Calculated properties

(100) Cr2IrB2 surface [Pnnm], top layer Cr, then IrB2 | DFT-r2SCAN | specific surface energy 2.97 J m-2
Mg2Ge2As3P [C2], (100) surface | r²SCAN+rVV10 | specific surface energy 0.94 J m-2
copper chromium selenophosphate (CuCrP2Se6) [C2], (001)-oriented surface | r²SCAN+rVV10 | specific surface energy 0.15 J m-2
(100) Tl3NbSe4 surface [I-43m] | DFT-r2SCAN | specific surface energy 0.18 J m-2
(10-11) KPO2NH surface [R-3], top layer O, then KO | DFT-r2SCAN | specific surface energy 0.38 J m-2
(105) Zr2CoCuGe2 surface [I-42d], treated as non-magnetic | DFT-r2SCAN | specific surface energy 2.20 J m-2
(001) BaSrSiO4 surface [P21/m] | r²SCAN+rVV10 | specific surface energy 0.81 J m-2
(110) TaNbSi surface [Fmmm], 4.4 Å thick film | DFT-PBEsol | specific surface energy 2.50 J m-2
(010) Hf2TiMoN2 surface [Amm2], 7.5 Å thick film | optB88-vdW (remark: doubtful: it includes the strain energy of another functional's geometry) | specific surface energy 2.73 J m-2
(100) BaCu4Al4 surface [I4/mmm] | DFT-r2SCAN | specific surface energy 0.93 J m-2
(102) (NO2)W2F13 surface [P-1] | r²SCAN+rVV10 (remark: may be polar) | specific surface energy 0.25 J m-2
Li3NiIr5Zn [Cm], (20-1) surface, no spin | DFT-PBEsol | specific surface energy 1.88 J m-2
chromium(III) arsenate (CrAsO4) [I41md], (310)-oriented surface | r²SCAN+U | specific surface energy 1.24 J m-2
Sr4Ir2O9 [P321], (10-11) surface | DFT-r2SCAN | specific surface energy 0.83 J m-2
(11-20) Hg2Zn3Se2Te3 surface [R3m], 8.6 Å thick film | PBEsol+U (remark: doubtful: it includes the strain energy of another functional's geometry) | specific surface energy 0.27 J m-2
(110) Pd3S surface [Cmcm], top layer Pd, then S, Pd and 2 Pd | DFT-r2SCAN | specific surface energy 1.12 J m-2
(102) Cd4TeSe3 surface [I-42m] | r²SCAN+rVV10 | specific surface energy 0.44 J m-2
(112) LiNiPdSb surface [P4/nmm], treated as non-magnetic | DFT-r2SCAN | specific surface energy 0.85 J m-2
(010) Al17P18H3 surface [Cm] | DFT-r2SCAN | specific surface energy 0.93 J m-2
ZrOS [P213], (110) surface, ending in S over ZrOS | DFT-r2SCAN | specific surface energy 0.95 J m-2
(001) Au6Ag5In surface [Immm], 12.2 Å thick film | HSEsol (remark: doubtful: it includes the strain energy of another functional's geometry) | specific surface energy 1.17 J m-2
Rb2KGdI6 [C2], (021) surface | r²SCAN+rVV10 | specific surface energy 0.18 J m-2
(201) Al2TeSe2 surface [Cc] | DFT-r2SCAN | specific surface energy 0.32 J m-2
(010) TlAlSiO4 surface [P21/c] | r²SCAN+rVV10 | specific surface energy 0.71 J m-2